First-principles data

Formula & Symmetry & measured & Theory & Result \\
\hline
vanadyl molybdate (VMoO5) & Cm, no. 8 & - & DFT-r2SCAN & molecular-field ordering temperature 159 K; Curie-Weiss temperature θCW -120 K; energy span of the magnon dispersion 113 meV; spin-wave velocity along the fastest direction 57 km s⁻¹ \\
PtScF6 (platinum scandium fluoride) & P-1, no. 2 & - & DFT-r2SCAN & molecular-field ordering temperature 18 K; Curie-Weiss temperature θCW -19 K \\
Ba7 Br2 O15 Ru4 & R-3m, no. 166 & - & DFT-r2SCAN & molecular-field ordering temperature 504 K \\
antifluorite potassium hexabromorhenate(IV) & - & Curie-Weiss temperature -80 K & r2SCAN+rVV10 & molecular-field ordering temperature 42 K; Curie-Weiss temperature θCW -125 K; energy span of the magnon dispersion 14 meV; spin-wave velocity along the fastest direction 11 km s⁻¹ \\